DFT results

Crystal  Space group  Method  Result
SrCu4P3  P4/mmm  r2SCAN+rVV10  unit-cell volume (8 atoms) 121.1 Å³; volume per atom 15.14 Å³
Be2 Cd1 S3  I-4m2  PET-OMAD-S (machine-learned potential)  unit-cell volume (12 atoms) 206.4 Å³
Sc3 Sn7  Cmmm  r²SCAN  unit-cell volume (Z = 2) 474.8 Å³
Gd4Ni13B4  Cmmm  PBE+U  unit-cell volume 572.9 Å³; number of atoms in the cell 42